First-principles data

r2SCAN predicts that ordered Ta0.5Nb0.5W0.5Mo1.5 (space group P21/m, monoclinic) has an absorption of a small sphere in water (400 to 700 nm) of 11 μm²/μm³ and an absorption of a small sphere in water (700 to 1350 nm) of 3.9 μm²/μm³. r2SCAN gives Na2Cd2OsO6 (space group C2/m) an energy above hull of 83 meV/atom, a cohesive energy of 4.02 eV/atom, a density of 6.23 g/cm³ and a formation energy with spin-orbit coupling of -1.348 eV/atom. r2SCAN predicts that Ga2Zn5La5 (space group C2/m, monoclinic) has an absorption of a small sphere in water (400 to 700 nm) of 22 μm²/μm³ and an absorption of a small sphere in water (700 to 1350 nm) of 5.8 μm²/μm³. r2SCAN predicts that Sc6Zn5Sn (space group Cmmm) has a reflectance (450 nm) of 47 %, a reflectance (550 nm) of 51 %, a reflectance (633 nm) of 55 % and a reflectance (650 nm) of 55 %. r2SCAN+rVV10 predicts that (H3O)Na3(UO2)2(SeO3)4·H2O (space group P-1, triclinic) has an energy above hull of 0.0 meV/atom, a cohesive energy of 4.52 eV/atom, a density of 4.53 g/cm³ and a formation energy with spin-orbit coupling of -1.737 eV/atom. r2SCAN predicts that Ir4Co3Fe2 (space group C2/m, monoclinic) has a magnetisation of 1.27 T and a spin polarisation at Fermi level of -4 %. HSE06 predicts that KTl2UCl6 (space group C2/m) has a theoretical least direct gap of 2.06 eV. PBE0 predicts that a magnesium atom occupying a hafnium lattice site next to a strontium atom occupying a hafnium lattice site in o-hafnium oxide (space group Pca21, orthorhombic) (remark: the host may rearrange around Mg_Hf–Sr_Hf(0); the host may rearrange around Mg_Hf–Sr_Hf(-2)) has a transition level above valence band (0/-2) of 1.84 eV. HSE06 gives a tellurium interstitial in cubic zinc telluride a transition level above valence band (+1/0) of 0.39 eV and a transition level below conduction band (+1/0) of 1.93 eV. r2SCAN with HSE06 band edges gives a gallium-site vacancy in GaMg2AgS4 (space group I-42m, tetragonal) (growth conditions most conducive to defect formation) (remark: further charges may be stable) a formation energy with Fermi level at valence band top (charge +3) of 1.51 eV, a formation energy with Fermi level at valence band top (charge +2) of 1.66 eV, a formation energy with Fermi level at valence band top (charge +1) of 2.19 eV, a formation energy with Fermi level at valence band top (charge 0) of 2.97 eV, a formation energy with Fermi level at valence band top (charge -1) of 4.53 eV and a formation energy with Fermi level at valence band top (charge -2) of 6.62 eV. r2SCAN gives MnPt9Al2 (space group P4/mmm) a mean Bader basin volume (Mn) of 9.6 Å³, a mean Bader basin volume (Pt) of 17.5 Å³ and a mean Bader basin volume (Al) of 5.1 Å³. SCAN predicts that ScZrN2 (space group P4/mmm) has a density of states within about 0.2 eV of the Fermi level of 0.215 states/eV per atom and a mean Fermi velocity of 8.936 10⁵ m/s.